{"formula": "Cr5InS8", "sg": "P1, triclinic", "xc": "DFT (r2SCAN)", "mean Bader charge on indium atoms [e]": 0.73, "mean Bader charge on chromium atoms [e]": 1.39, "mean Bader charge on sulfur atoms [e]": -0.96}
{"formula": "B6NP5", "sg": "Pmm2", "xc": "DFT-PBEsol", "conduction-band effective mass [m_e]": 0.40}
{"formula": "Sb(0001) coating on β-NaFeO2-type MgSiN2(010)", "xc": "r2SCAN+rVV10 with HSE06 band edges", "Ec − EF at the interface [eV]": 3.56}
{"formula": "cobalt-yttrium-hafnium glass (73 at.% Co, 19 at.% Y and 8 at.% Hf)", "xc": "DFT (r2SCAN)", "remark": "a learned potential made the glass", "material density [g cm⁻³]": 8.104, "formation energy [eV atom⁻¹]": -0.020}
{"formula": "Pt2Sb", "sg": "Aea2, orthorhombic", "xc": "DFT (r2SCAN)", "density of states at the Fermi level with spin-orbit coupling [per eV per atom]": 0.47}
{"formula": "As4Ca3Ni2", "sg": "C2/m, monoclinic", "xc": "DFT (r2SCAN)", "shortest Ni–As distance [Å]": 2.23, "shortest Ca–Ni distance [Å]": 3.00, "shortest Ca–As distance [Å]": 3.03}
{"formula": "K2IrBr6 (potassium hexabromoiridate(IV))", "sg": "Fm-3m, cubic", "xc": "r2SCAN+rVV10", "orbital-resolved DOS at EF for Ir 5d (eV⁻¹ per Ir atom)": 2.42, "orbital-resolved DOS at EF for Br 4p (eV⁻¹ per Br atom)": 0.36}
{"formula": "Sc2Zn", "sg": "Pnma", "xc": "DFT (r2SCAN)", "D_calc [g cm⁻³]": 4.21, "energy above the convex hull of competing phases [meV/atom]": -24, "atomization energy per atom [eV atom⁻¹]": 3.47, "electronic DOS g(EF) [per eV per atom]": 0.37}
{"formula": "Al2InN5Sc2", "sg": "R-3m, rhombohedral", "xc": "TASK", "hole effective mass mh* harmonically averaged over directions [m_e]": 0.634}
{"formula": "Ga2GeTe", "sg": "I-42d, tetragonal", "xc": "r2SCANh", "net spin moment [μ_B/atom]": 0.00}
{"formula": "CrO8S2Sn", "sg": "C2/m, monoclinic", "xc": "r2SCAN+U", "conduction-band effective mass [m_e]": 3.10}
{"formula": "CaO6Sr2Ta", "sg": "P21/c, monoclinic", "xc": "DFT (r2SCAN)", "electronic density of states at the Fermi level N(EF) [per eV per atom]": 0.42}
{"formula": "BaCaOS", "sg": "P63mc, hexagonal", "xc": "PBEsol+U", "lowest zone-center optical phonon frequency (negative if imaginary) [cm^-1]": 49.35, "average electronic part of the relative permittivity": 4.055, "n_avg (long-wavelength limit, mean over directions)": 2.014, "refractive index difference ne − no": -0.011}
{"formula": "AlMg5Pd4", "sg": "P4/mmm, tetragonal", "xc": "DFT (r2SCAN)", "R(450 nm) [%]": 65, "R(550 nm) [%]": 71, "R(633 nm) [%]": 73, "R(650 nm) [%]": 74}
{"formula": "BaV2O6 (barium metavanadate)", "sg": "P-31m, trigonal", "case": "hole transport", "xc": "r2SCAN+SOC", "peak relaxation-time-normalized power factor at 300 K [×10¹⁰ W/(m K² s)]": 9.9, "peak relaxation-time-normalized power factor at 600 K [×10¹⁰ W/(m K² s)]": 26, "peak relaxation-time-normalized power factor at 900 K [×10¹⁰ W/(m K² s)]": 38}
{"formula": "IrP3Si3", "sg": "P1, triclinic", "xc": "DFT (r2SCAN)", "density of states effective mass for electrons [m_e]": 0.90, "electron effective density of states (Nc) at 300 K [per cm³]": 2.2e+19, "splitting between the lowest and second-lowest conduction bands [eV]": 0.18, "hole eff. mass [m_e]": 0.32, "valence band DOS mass [m_e]": 0.92, "effective DOS Nv (T = 300 K) [per cm³]": 2.2e+19}
{"formula": "AlCa2In3Ir2", "sg": "Cm, monoclinic", "xc": "DFT (r2SCAN)", "E_form [eV atom⁻¹]": -0.60}
{"formula": "VMn2Co3", "sg": "Cmmm", "xc": "DFT (r2SCAN)", "mean Bader charge on vanadium atoms [e]": 1.03, "mean Bader charge on manganese atoms [e]": 0.44, "mean Bader charge on cobalt atoms [e]": -0.63}
{"formula": "Al2Ge3Sr2", "sg": "C2/m, monoclinic", "xc": "DFT (r2SCAN)", "R(450 nm) [%]": 45, "R(550 nm) [%]": 42, "R(633 nm) [%]": 40, "R(650 nm) [%]": 40}
{"formula": "MoTe2 (molybdenum ditelluride)", "sg": "P-6m2, hexagonal", "xc": "r2SCAN+rVV10", "F_vib(50 K) [meV/atom]": 29, "F_vib(100 K) [meV/atom]": 25, "F_vib(200 K) [meV/atom]": 4, "F_vib(298 K) [meV/atom]": -27, "F_vib(600 K) [meV/atom]": -167, "F_vib(1000 K) [meV/atom]": -412}
{"formula": "NiF3 (nickel trifluoride)", "sg": "R-3, rhombohedral", "xc": "r2SCAN+U", "remark": "without LO-TO splitting", "highest-frequency Γ mode without LO–TO splitting [cm^-1]": 620}
{"formula": "AuLaS2", "sg": "C2/m, monoclinic", "xc": "r2SCAN+SOC", "valence-band spin splitting Δv [meV]": 0.00, "linear-in-k valence-band spin-splitting parameter [eV Å]": 0.00, "SOC-induced conduction-band spin splitting [meV]": 0.00, "spin-splitting coefficient α for conduction electrons [eV Å]": 0.00}
{"formula": "Im-3m K(110) on Fm-3m Mg2Si(111)", "xc": "r2SCAN+rVV10", "shortest interatomic distance across the interface [Å]": 3.56, "dipole potential step across the interface [eV]": -0.361}
{"formula": "C6H20CuN10", "sg": "P-1, triclinic", "xc": "hybrid DFT (HSE06)", "largest sphere-integrated Cu moment magnitude [μ_B]": 0.69}